Simulation summary

compound  symmetry  method  color coordinate L*  CIELAB red-green coordinate a*  b*  chroma (C*_ab)
LaMgGa  P-62m  r²SCAN  83  -1  1  1